{"formula": "Ni2PdTiO6", "sg": "R3", "xc": "r2SCAN+U", "field gradient Vzz (Ti) [×10²¹ V/m²]": 1.02, "field gradient's asymmetry (Ti)": 0.00, "quadrupole coupling size (Ti) [MHz]": 6.06, "highest NQR line (Ti) [MHz]": 1.30}
{"formula": "CsScBr4", "sg": "C2/c", "xc": "r2SCAN+rVV10", "field gradient Vzz (Cs) [×10²¹ V/m²]": -7.63, "field gradient's asymmetry (Cs)": 0.09, "quadrupole coupling size (Cs) [MHz]": 0.633, "highest NQR line (Cs) [MHz]": 0.136, "field gradient Vzz (Sc) [×10²¹ V/m²]": 1.18, "field gradient's asymmetry (Sc)": 0.26}
{"formula": "Zr4RhCd", "sg": "P4/mmm", "xc": "r²SCAN", "field gradient Vzz (Rh) [×10²¹ V/m²]": -4.92, "field gradient's asymmetry (Rh)": 0.00, "field gradient Vzz (Cd) [×10²¹ V/m²]": -3.95, "field gradient's asymmetry (Cd)": 0.00}
{"formula": "Mg8Ni2Rh", "sg": "C2/m", "xc": "r²SCAN", "field gradient Vzz (Ni) [×10²¹ V/m²]": 0.57, "field gradient's asymmetry (Ni)": 0.39, "quadrupole coupling size (Ni) [MHz]": 2.22, "highest NQR line (Ni) [MHz]": 1.14, "field gradient Vzz (Rh) [×10²¹ V/m²]": 1.50, "field gradient's asymmetry (Rh)": 0.73}
{"formula": "Ta5Cr4Mn", "sg": "P4/mmm", "xc": "r²SCAN", "field gradient Vzz (Mn) [×10²¹ V/m²]": -1.37, "field gradient's asymmetry (Mn)": 0.00, "quadrupole coupling size (Mn) [MHz]": 11.0, "highest NQR line (Mn) [MHz]": 3.29}
{"formula": "BaGa4O7", "sg": "C2/c", "xc": "r²SCAN", "field gradient Vzz (Ba) [×10²¹ V/m²]": 10.4, "field gradient's asymmetry (Ba)": 0.55, "quadrupole coupling size (Ba) [MHz]": 59.2, "highest NQR line (Ba) [MHz]": 31.1}
{"formula": "RbInHfF6", "sg": "P-31c", "xc": "r²SCAN", "field gradient Vzz (Rb) [×10²¹ V/m²]": 1.21, "field gradient's asymmetry (Rb)": 0.00, "quadrupole coupling size (Rb) [MHz]": 3.92, "highest NQR line (Rb) [MHz]": 1.96, "field gradient Vzz (In) [×10²¹ V/m²]": 3.49, "field gradient's asymmetry (In)": 0.00}
{"formula": "Y2FeRuSi2", "sg": "P-4m2", "xc": "r²SCAN", "field gradient Vzz (Y) [×10²¹ V/m²]": -3.90, "field gradient's asymmetry (Y)": 0.30, "field gradient Vzz (Fe) [×10²¹ V/m²]": -4.67, "field gradient's asymmetry (Fe)": 0.18, "field gradient Vzz (Ru) [×10²¹ V/m²]": -1.42, "field gradient's asymmetry (Ru)": 0.46}
{"formula": "Yb2Zn(SO4)2(TeO3)2", "sg": "P-1", "xc": "r²SCAN", "field gradient Vzz (S) [×10²¹ V/m²]": -0.71, "field gradient's asymmetry (S)": 0.92, "quadrupole coupling size (S) [MHz]": 1.20, "highest NQR line (S) [MHz]": 0.678}
{"formula": "AgMnPtO6", "sg": "C2/c", "xc": "r²SCAN", "field gradient Vzz (Ag) [×10²¹ V/m²]": -11.5, "field gradient's asymmetry (Ag)": 0.40, "field gradient Vzz (Mn) [×10²¹ V/m²]": 1.18, "field gradient's asymmetry (Mn)": 0.11, "quadrupole coupling size (Mn) [MHz]": 9.43, "highest NQR line (Mn) [MHz]": 2.82}
{"formula": "Y2Co2Zn", "sg": "P4/mbm", "xc": "r²SCAN", "field gradient Vzz (Zn) [×10²¹ V/m²]": 3.62, "field gradient's asymmetry (Zn)": 0.00, "quadrupole coupling size (Zn) [MHz]": 10.7, "highest NQR line (Zn) [MHz]": 3.21}
{"formula": "Y2Au3Al4Si2", "sg": "Cmmm", "xc": "r²SCAN", "field gradient Vzz (Y) [×10²¹ V/m²]": 2.34, "field gradient's asymmetry (Y)": 0.47, "field gradient Vzz (Si) [×10²¹ V/m²]": 2.82}
{"formula": "SrRhPdSnSb", "sg": "P4/nmm", "xc": "r²SCAN", "field gradient Vzz (Sr) [×10²¹ V/m²]": 0.78, "field gradient's asymmetry (Sr)": 0.00, "quadrupole coupling size (Sr) [MHz]": 5.79, "highest NQR line (Sr) [MHz]": 0.964, "field gradient Vzz (Rh) [×10²¹ V/m²]": -1.76, "field gradient's asymmetry (Rh)": 0.00}
{"formula": "Ir3Ga", "sg": "Imm2", "xc": "r²SCAN", "field gradient Vzz (Ga) [×10²¹ V/m²]": 4.09, "field gradient's asymmetry (Ga)": 0.69, "quadrupole coupling size (Ga) [MHz]": 16.9, "highest NQR line (Ga) [MHz]": 9.09}
{"formula": "Mg6AuSn", "sg": "P4/mmm", "xc": "r²SCAN", "field gradient Vzz (Sn) [×10²¹ V/m²]": 7.60, "field gradient's asymmetry (Sn)": 0.00}
{"formula": "Ti3NbZn4", "sg": "Pmmm", "xc": "r²SCAN", "field gradient Vzz (Nb) [×10²¹ V/m²]": 1.92, "field gradient's asymmetry (Nb)": 0.28, "quadrupole coupling size (Nb) [MHz]": 14.8, "highest NQR line (Nb) [MHz]": 2.46}
{"formula": "FeTaO4 (iron orthotantalate)", "sg": "Pnc2", "xc": "r2SCAN+U", "field gradient Vzz (Fe) [×10²¹ V/m²]": -2.23, "field gradient's asymmetry (Fe)": 0.02, "field gradient Vzz (Ta) [×10²¹ V/m²]": 21.6, "field gradient's asymmetry (Ta)": 0.70, "quadrupole coupling size (Ta) [MHz]": 1654, "highest NQR line (Ta) [MHz]": 336}
{"formula": "BaSrBi2O6", "sg": "P2_1", "xc": "r²SCAN", "field gradient Vzz (Ba) [×10²¹ V/m²]": -8.42, "field gradient's asymmetry (Ba)": 0.57, "quadrupole coupling size (Ba) [MHz]": 48.1, "highest NQR line (Ba) [MHz]": 25.3, "field gradient Vzz (Sr) [×10²¹ V/m²]": -4.83, "field gradient's asymmetry (Sr)": 0.09}
{"formula": "YICl2", "sg": "C2/m", "xc": "r2SCAN+rVV10", "field gradient Vzz (Cl) [×10²¹ V/m²]": -3.93, "field gradient's asymmetry (Cl)": 0.56, "quadrupole coupling size (Cl) [MHz]": 7.77, "highest NQR line (Cl) [MHz]": 4.09}
{"formula": "LaAgGa", "sg": "C2/m", "xc": "r²SCAN", "field gradient Vzz (Ga) [×10²¹ V/m²]": 4.63, "field gradient's asymmetry (Ga)": 0.48, "quadrupole coupling size (Ga) [MHz]": 19.2, "highest NQR line (Ga) [MHz]": 9.94}
{"formula": "Mn3Ga2Cr12Se24", "sg": "I-4m2", "xc": "r²SCAN", "field gradient Vzz (Ga) [×10²¹ V/m²]": -2.25, "field gradient's asymmetry (Ga)": 0.70, "quadrupole coupling size (Ga) [MHz]": 9.31, "highest NQR line (Ga) [MHz]": 5.02}
{"formula": "Ni2RhSn4", "sg": "R-3m", "xc": "r²SCAN", "field gradient Vzz (Ni) [×10²¹ V/m²]": -2.57, "field gradient's asymmetry (Ni)": 0.00, "quadrupole coupling size (Ni) [MHz]": 10.1, "highest NQR line (Ni) [MHz]": 5.03, "field gradient Vzz (Rh) [×10²¹ V/m²]": -9.30, "field gradient's asymmetry (Rh)": 0.00}
{"formula": "Na2MgSn2S6", "sg": "C2/m", "xc": "r²SCAN", "field gradient Vzz (Na) [×10²¹ V/m²]": -0.38, "field gradient's asymmetry (Na)": 0.38, "quadrupole coupling size (Na) [MHz]": 0.949, "highest NQR line (Na) [MHz]": 0.486, "field gradient Vzz (Mg) [×10²¹ V/m²]": -0.53, "field gradient's asymmetry (Mg)": 0.38}
{"formula": "Ba2PtIn6", "sg": "P-3m1", "xc": "r²SCAN", "field gradient Vzz (Ba) [×10²¹ V/m²]": 0.36, "field gradient's asymmetry (Ba)": 0.00, "quadrupole coupling size (Ba) [MHz]": 2.05, "highest NQR line (Ba) [MHz]": 1.03, "field gradient Vzz (In) [×10²¹ V/m²]": -11.7, "field gradient's asymmetry (In)": 0.17}